| formula | space group | theory | remark | result |
|---|---|---|---|---|
| MoPbO4 | I41md | r²SCAN | - | unit cell volume 346.1 Å³; number of formula units Z 4; volume per atom 14.42 Å³ |
| SrAgGa2Sn | Imm2, #44 | GGA-PBEsol | - | unit cell volume (Z = 2) 228.3 Å³ |
| In3AsSb2 | Imm2, #44 | DFT-LDA | - | unit cell volume 379.3 Å³; number of atoms in the cell 12; volume per atom 31.61 Å³ |
| HfZrO4 | P2_1/m, #11 | MACE-MPA-0+D3(BJ) (machine-learned potential) | - | unit cell volume (12 atoms) 135.7 Å³ |
| WMoAl2 | Cmmm, #65 | GGA-PBEsol | - | unit cell volume 120.5 Å³; number of atoms in the cell 8; volume per atom 15.06 Å³ |
| Ba2TaNbO7 | Cm, #8 | GGA-PBEsol | - | unit cell volume 440.7 Å³; number of formula units Z 2 |
| SrCaMg3Ga | R3m, #160 | optB86b-vdW | - | unit cell volume (hexagonal axes) 480.4 Å³; number of atoms in the cell 18 |
| Fe2Rh3In | P-3m1, #164 | PET-OMat-S (machine-learned potential) | - | unit cell volume 88.52 Å³; number of atoms in the cell 6 |
| S8O | Cmc2_1, #36 | r2SCAN+D4 | - | unit cell volume 884.5 Å³; number of formula units Z 4 |
| Rb2KAu3As2 | R-3m, #166 | r2SCAN+rVV10 | - | unit cell volume (hexagonal axes) 690.5 Å³; number of atoms in the cell 24 |
| WMoN2 | P3m1, #156 | r²SCAN | - | unit cell volume (16 atoms) 161.5 Å³; volume per atom 10.10 Å³ |
| TiO2(B) | C2/m, #12 | rigid-ion Morse (force field) | doubtful: it relaxed to a cell whose proportions differ from the given one's by over 8% | unit cell volume 294.1 Å³; number of atoms in the cell 24 |
| AlB2-type ScB2 | - | GGA-PBEsol | - | unit cell volume (Z = 1) 29.57 Å³; volume per atom 9.856 Å³ |
| Al3Pt | Pm-3m, #221 | HSEsol | - | unit cell volume 58.68 Å³; number of formula units Z 1 |
| AlInGa6P4As4 | P1 | PET-MAD-S 1.6+D3(BJ) (machine-learned potential) | - | unit cell volume 349.5 Å³; number of formula units Z 1 |
| In2SeS | P3m1, #156 | PBE+D3(BJ) | - | unit cell volume 221.6 Å³; number of formula units Z 2 |
| ZrOSe | P-6m2, #187 | HSE06+D3 | - | unit cell volume 45.06 Å³; number of formula units Z 1 |
| Hf2ZrSe3Te3 | P3m1, #156 | PBE+D3(BJ) | - | unit cell volume (9 atoms) 239.1 Å³; volume per atom 26.56 Å³ |
| Zr2TcIn | P4/mmm, #123 | r2SCAN+rVV10 | - | unit cell volume (4 atoms) 78.92 Å³; volume per atom 19.73 Å³ |
| Ba2SrS3 | P-3m1, #164 | r²SCAN | - | unit cell volume (Z = 1) 187.4 Å³; volume per atom 31.23 Å³ |
| Cd2HgZnSe4 | Cm, #8 | PET-OMat-S (machine-learned potential) | - | unit cell volume 455.1 Å³; number of atoms in the cell 16 |
| Ta2NbGe2 | P4/mbm, #127 | r2SCAN+SOC | - | unit cell volume 165.7 Å³; number of formula units Z 2 |
| NpFe2Si2 | I4/mmm | r²SCAN | doubtful: it relaxed to a cell whose proportions differ from the given one's by over 8% | unit cell volume (10 atoms) 158.8 Å³ |
| YAg | R-3m, #166 | GGA-PBEsol | - | unit cell volume (hexagonal axes, Z = 3) 137.4 Å³ |
| Sr2TiPbO6 | P4/mmm | SevenNet-l3i5 (machine-learned potential) | - | unit cell volume 139.9 Å³; number of atoms in the cell 10 |
| SrLa2Sc2Al2SiO12 | I4_1/acd, #142 | HSE | - | unit cell volume 2032 Å³; number of formula units Z 8; volume per atom 12.70 Å³ |
| Cs2CdGeS4 | I-4 | GGA-PBEsol | - | unit cell volume 474.9 Å³; number of atoms in the cell 16; volume per atom 29.68 Å³ |
| CaMg2H6 | P4/mmm | vdW-DF-C09 | - | unit cell volume 105.9 Å³; number of atoms in the cell 9 |
| Ti4Si6SeS | Amm2, #38 | r²SCAN | - | unit cell volume (24 atoms) 357.6 Å³; volume per atom 14.90 Å³ |
| HfTe2 | P-3m1 | rev-vdW-DF2 | - | unit cell volume (3 atoms) 92.52 Å³ |
| GeC2O4 | C2/c | rev-vdW-DF2 | - | unit cell volume (Z = 4) 366.9 Å³; volume per atom 13.10 Å³ |
| β-GaS | - | DFT-LDA | - | unit cell volume 166.7 Å³; number of atoms in the cell 8 |